DFT results

r²SCAN predicts that TmMo6S8 (R-3) has a Tm 5d PDOS per atom integrated over occupied states of 1.7, a Mo 4d PDOS per atom integrated over occupied states of 5.2, an occupied Mo 4d band center relative to the Fermi level of -2.65 eV, a S 3p PDOS per atom integrated over occupied states of 4.5 and an occupied S 3p band center relative to the Fermi level of -3.97 eV.
r2SCAN+rVV10 with HSE06 band edges predicts that P4/nmm NaMgAs(001) on I-42d SiO2(001) has a valence band lineup (NaMgAs measured from SiO2) of 4.73 eV and a conduction band lineup (NaMgAs measured from SiO2) of -1.34 eV.
r²SCAN predicts that MnMgY2C (P4/mmm, tetragonal) has a formation energy per atom of -0.27 eV/atom.
r2SCAN+rVV10 predicts that C16H15ClN2O6 (P-1, triclinic) has a formation energy per atom of -0.28 eV/atom.
r2SCAN with HSE06 band edges gives Al on Zn's site in Mg2Zn3SeS4 (I-4m2) (site 2a at 0 0 0, in the growth that favours it most) a formation energy with the Fermi level at midgap of -0.45 eV.
HSE06 gives Fe5Ga (C2/m) (+2.4% uniaxial strain along [010]) a mean atomic volume of 12.8 Å3/atom.
r²SCAN predicts that a defect pair of substitutional tantalum on the hafnium site and a zirconium vacancy in ordered Hf0.5Zr0.5O2 (Pc, monoclinic) (ordered arrangement of the alloy atoms) (remark: Ta_Hf–v_Zr(+1) can rearrange into a lower defect; the host may rearrange around Ta_Hf–v_Zr(+1); the host may rearrange around Ta_Hf–v_Zr(0); Ta_Hf–v_Zr can rearrange into a lower defect) has a charge-state transition level (0/+1) referenced to the VBM of 0.46 eV.
r²SCAN predicts that ZnRhMg (Imma, orthorhombic) has a Mg-site Vzz of 0.89 ×10²¹ V/m², a magnesium electric field gradient (EFG) asymmetry parameter of 0.80, an absolute value of the nuclear quadrupole coupling constant of magnesium of 4.30 MHz, a highest Mg NQR frequency of 1.18 MHz, a Rh-site Vzz of -14.9 ×10²¹ V/m² and a rhodium electric field gradient (EFG) asymmetry parameter of 0.03.
r²SCAN gives YbPd5Al2 (I4/mmm) an Al 3p PDOS per atom integrated over occupied states of 2.1 and an occupied Al 3p band center relative to the Fermi level of -4.19 eV.
GW (G0W0 from r2SCAN) predicts that HgLiPO4 (P-421m, tetragonal) has a theoretical Eg (direct) of 5.30 eV, a renormalisation factor Z at the valence-band maximum of 0.79, a spectral weight of the quasiparticle peak at the CBM of 0.83, a theoretical electronic band gap Eg with SOC included of 4.62 eV and a theoretical lowest direct bandgap including spin-orbit interaction of 5.24 eV.
r2SCAN+U+rVV10 gives CsTi(C2O4)2·5H2O (P21/m, monoclinic) (remark: without LO-TO splitting) a maximum zone-center phonon frequency (no LO-TO splitting) of 3621 cm^-1.
r²SCAN gives ordered YPt2Ga0.5Al1.5 (P-4m2, tetragonal) an energy width ΔE of the hyperbolic window of 0.00 eV and an average interband ε₂ between 800 and 2500 nm of 44.